Crystal, Space group, Case, experimental value, Functional, Remark, Result
La3CuIn3Ge2, P-62m, -, -, r2SCAN, -, N_5d(EF) of La in states/(eV·La atom) 0.82; N_4f(EF) of La in states/(eV·La atom) 0.086; N_3d(EF) of Cu in states/(eV·Cu atom) 0.22; N_5s(EF) of In in states/(eV·In atom) 0.081; N_5p(EF) of In in states/(eV·In atom) 0.30; N_4s(EF) of Ge in states/(eV·Ge atom) 0.024
NiRhO₂, Pmmm, -, -, r²SCAN+U, -, nearest-neighbour Ni–O distance 1.86 Å; nearest-neighbour Rh–O distance 2.02 Å
AgInSn, P6₃mc, -, -, HISS, -, calculated E_gap 0.00 eV
Na₃Ca₂AmO₆, C2/m, -, -, r2SCAN, -, heat of formation -2.55 eV atom⁻¹
AgSn₂Sb, R3̄m, P2/m order with 50% unlike pairs, -, RPA@r²SCAN, -, ΔE relative to the R3̄m configuration 0.589 meV atom⁻¹
Ca2NiGa2, C2/m, -, -, r2SCAN, -, incompressibility 52 GPa
TaO₂(OH), P1, -, "TaO2(OH) (phase not stated): optical gap 4.7 eV (powder, described as N-doped, UV-vis diffuse reflectance)", HSE06, -, calculated E_gap 4.30 eV
TiBi₄, P4/mcc, -, -, r²SCAN+rVV10, -, interband ε2 at 3 eV 19; interband ε2 at 5 eV 6.8
C₆H₁₃ClN₂, Cmc2₁, at 2 GPa, -, HSE06+D3(BJ), -, calculated Eg (direct) 6.307 eV
Y₄InGaN₆, P2/m, on the lattice of Sc4InGaN6, -, HSE06, -, avg. NN distance rNN 2.204 Å; average distance from the Y site to its 6 nearest neighbors 2.273 Å
CaTi₄Sn₃O₁₂, R3̄, -, -, r2SCAN, -, net magnetization 0.00 μB per atom
Al₅PSb₄, R3m, "(112̄0) facet, 8.5 Å film", -, PBEsol, -, surface ionization potential 5.01 eV
Mg7NiO8, P4/mmm, "neutral O vacancy (site 3 of 4), 32-atom cell", -, PBEsol, "doubtful: the moment doesn't fit the electron count, so bands are partly filled on this k-mesh", DOS near EF (about ±0.4 eV) 0.131 states/eV per atom; electron spin polarization in an energy window around EF -34.59 %; net spin magnetic moment per cell 3.448 μB; maximum local spin moment 1.274 μB
Mg₂Ga₂Te₂S₃, P3̄m1, -, -, r²SCAN+rVV10, -, shear modulus 22.7 GPa; Young's modulus 56.5 GPa; Poisson ratio (ν) 0.25; mass density 4.16 g/cm^3; bulk modulus of elasticity 34.4 GPa; universal anisotropic index 1.1
bradleyite (Na₃Mg(CO₃)(PO₄)), -, -, -, r2SCAN, -, Pugh's ductility index (B/G) 3.13; longitudinal sound velocity 5.98 km s⁻¹; S-wave velocity VS 2.83 km s⁻¹; average sound velocity 3.18 km s⁻¹; Debye temperature (ΘD) 420 K; minimum lattice thermal conductivity κ_min 1.3 W m-1 K-1
Ba₂CuZn₃, Fmmm, -, -, r2SCAN, -, N_5d(EF) of Ba in states/(eV·Ba atom) 0.88; N_3d(EF) of Cu in states/(eV·Cu atom) 0.050; N_3d(EF) of Zn in states/(eV·Zn atom) 0.005